Computed values

Within r2SCAN, trigonal RbAl(SeO$_{4}$)$_{2}$ (0001) (P$\bar{3}$) is found to have an E$_{vac}$ − E$_{VBM}$ of 6.2 eV.

monoclinic Nb$_{2}$FeRuSb$_{2}$ (Pm) was studied in r2SCAN, where its energy above the ground-state hull equals 15 meV/atom, its cohesive energy of the solid equals 5.20 eV per atom, its density ρ equals 8.80 g/cm3 and its formation energy with SOC equals -0.376 eV per atom.

Within HSE06, monoclinic K$_{3}$Ce$_{2}$ScSe$_{6}$ (C2/m) is found to have a theoretical E$_{g}$ (direct) of 3.06 eV.

Within r2SCAN, ZrTi2Ni3PdAs4 (Pm) is found to have an electric field gradient (EFG) V$_{zz}$ at zirconium nuclei of 5.04 ×10²¹ V/m², an EFG asymmetry (Zr) of 0.81, a size of the Zr NMR quadrupolar coupling C$_{Q}$ of 21.5 MHz and a highest pure quadrupole resonance frequency of zirconium of 5.86 MHz.

Within r²SCAN+rVV10, monoclinic AgSbH$_{2}$Cl$_{8}$ (C2/m) is found to have a ΔE(VB1–VB2) of 0.34 eV.

Within r2SCAN, an isolated Ti solute atom in α′-FeCo (remark: it replaces Fe; with a chemical potential of -0.43 eV for the replaced atom) is found to have a ΔH$_{sol}$ (elemental solute reference) of -0.63 eV.

Within r²SCAN+rVV10 shifted to the HSE06 gap, monoclinic CsAg$_{2}$BiS$_{3}$ (P2$_{1}$/c) is found to have a refractive index along a* (λ = 589 nm) of 3.04, a refractive index along the c axis at 589 nm of 3.26 and an index of refraction along b at a wavelength of 589 nm of 3.29.

Within PBEsol, A15 Nb3Ga (Pm-3n) is found to have a formation energy per atom of -0.2 eV per atom.

Within r2SCAN, hexagonal La$_{3}$PtGa$_{5}$ (P$\bar{6}$2m) is found to have a formation energy per atom of -0.8 eV per atom.

Within r2SCAN, ScGeSi (Cmcm) is found to have an interband ε$_{2}$ at 3 eV of 16 and an interband ε$_{2}$ at 5 eV of 10.

monoclinic Tl$_{2}$Np$_{2}$TiS$_{6}$ (C2/m) was studied in HSE06, where its theoretical E$_{g}$ (direct) equals 0.81 eV.

antifluorite K$_{2}$Te (111) grown on cubic Si (111), coincidence cell 2 was studied in r²SCAN+rVV10 with HSE06 band edges, where its valence band offset E$_{v}$(K$_{2}$Te) − E$_{v}$(Si) equals -2.19 eV and its conduction band offset E$_{c}$(K$_{2}$Te) − E$_{c}$(Si) equals -0.523 eV.

Within r2SCAN, tetragonal Ta$_{2}$VFe$_{5}$B$_{2}$ (P4/mbm) is found to have an average Bader volume per Ta atom of 12.6 Å³, an average Bader volume per V atom of 9.7 Å³, an average Bader volume per Fe atom of 11.5 Å³ and an average Bader volume per B atom of 8.2 Å³.

CaLaAgTe3 (Cmcm) was studied in r2SCAN, where its cell length a equals 4.430 angstrom, its cell length b equals 14.63 angstrom, its unit cell dimension c equals 11.87 angstrom, its density ρ equals 5.780 g/cm3, its average nearest-neighbor distance ⟨d$_{NN}$⟩ equals 2.950 angstrom and its average distance from La to its 10 nearest neighbors equals 3.434 angstrom.

Within HSE06 with spin–orbit coupling, holes in Ge5Te4S (Imm2) is found to have a maximum S²σ/τ at 300 K of 15 ×10¹⁰ W/(m K² s), a maximum S²σ/τ at 600 K of 45 ×10¹⁰ W/(m K² s) and a maximum S²σ/τ at 900 K of 82 ×10¹⁰ W/(m K² s).

A neutral vacant Ir site (next to 4 Ir, 4 W and 4 Zn) in tetragonal W$_{2}$Ir$_{3}$Zn (P4/mmm) (24-atom cell) was studied in r2SCAN, where its mean density of states in a window of roughly ±0.4 eV centred on E$_{F}$ equals 0.477 states/eV per atom.

Within r2SCAN, TiSn4Ge3O12 (R-3) is found to have a formation energy per atom of -1.9 eV per atom.

Holes in trigonal ordered Mg$_{0.5}$Cd$_{0.5}$S (P3m1) was studied in r²SCAN with spin–orbit coupling, where its maximum S²σ/τ at 300 K equals 12 ×10¹⁰ W/(m K² s), its maximum S²σ/τ at 600 K equals 30 ×10¹⁰ W/(m K² s) and its maximum S²σ/τ at 900 K equals 49 ×10¹⁰ W/(m K² s).

Within r2SCAN, LaMnFeSi2 (I-4m2) is found to have a NN Fe–Si separation of 2.46 angstrom, a NN Mn–Si separation of 2.46 angstrom and a NN La–Si separation of 3.17 angstrom.

A vacant Si site in orthorhombic BaSi$_{2}$ (Pnma) (site 4c at 0.41 0.25 0.59, in the growth that favours it most) was studied in r²SCAN with HSE06 band edges, where its formation energy at the VBM for charge state +2 equals 0.14 eV, its formation energy at the VBM for charge state +1 equals 0.40 eV, its formation energy at the VBM for charge state 0 equals 0.95 eV and its formation energy at the VBM for charge state -2 equals 3.68 eV.

Within r²SCAN+rVV10, Nb3Br8 (R-3m) is found to have an electron effective mass in the ab plane of 5.2 m0 and an electron effective mass along c of 33 m0.

monoclinic K$_{2}$SnBr$_{6}$ (P2$_{1}$/c) was studied in r²SCAN+rVV10, where its theoretical E$_{g}$ (direct) equals 2.14 eV and its theoretical band-gap energy (incl. SOC) equals 2.07 eV.

Within r2SCAN, Ba2Ag3Sn5 (P-4m2) is found to have a DOS(E$_{F}$) of 0.31 per eV per atom.

Within r²SCAN+rVV10, orthorhombic Rb$_{5}$Li$_{8}$Mg$_{6}$H$_{8}$F$_{17}$ (Cmmm) is found to have a magnetization M of 0.0 μB per atom.

orthorhombic Zr$_{2}$Pd$_{2}$LiAg (Amm2) was studied in SG4, where its V/N equals 17 Å^3/atom.

Within HSE06 with spin–orbit coupling, holes in Ca3GeN3 (R-3) is found to have a S (300 K, doping 1e+18 cm⁻³) of 616 uV/K, a S (300 K, doping 1e+19 cm⁻³) of 419 uV/K, a S (300 K, doping 1e+20 cm⁻³) of 227 uV/K and a S (300 K, doping 1e+21 cm⁻³) of 77 uV/K.

hexagonal MoBr$_{3}$ (P6$_{3}$/mcm) (at 300 K) was studied in r²SCAN+U+rVV10, where its a-axis lattice thermal conductivity of a single 100 nm grain equals 0.59 W/(m·K), its b-axis lattice thermal conductivity of a single 100 nm grain equals 0.59 W/(m·K) and its c-axis lattice thermal conductivity of a single 100 nm grain equals 9.8 W/(m·K).

beta-LiAlH$_{4}$ was studied in r²SCAN+rVV10 shifted to the HSE06 gap, where its long-wavelength refractive index equals 1.91, its high-frequency dielectric constant ε$_{∞}$ equals 3.65, its index of refraction n for 589 nm light equals 1.96, its long-wavelength Δn equals 0.041, its optical anisotropy Δn (589 nm) equals 0.046 and its Abbe no. equals 26.

Within r2SCAN, the (110) surface of Na2SrMg(PO4)2 (C2/c) (ending in O (out of NaPO2) over O, NaPO, NaPO (out of NaPO2) and O, from the bulk band edges) is found to have an E$_{vac}$ − E$_{VBM}$ of 7.2 eV.

Within r²SCAN+rVV10, trigonal TiAt$_{2}$ (P$\bar{3}$m1) is found to have an electron occupation of the 3d subshell per titanium atom of 2.8, a DOS-weighted average of E − E$_{VBM}$ over occupied Ti 3d states of -1.15 eV, an electron occupation of the 6p subshell per astatine atom of 5.3 and a DOS-weighted average of E − E$_{VBM}$ over occupied At 6p states of -3.51 eV.

Within r2SCAN, the (001) surface of ScPd5As (P4/mmm) is found to have a surface energy σ of 1.2 J/m^2.

triclinic TlTeS (P1) (+1.5% biaxial strain in the (001) plane) was studied in MACE-MPA-0 (machine-learned potential), where its V/N equals 34 Å^3/atom.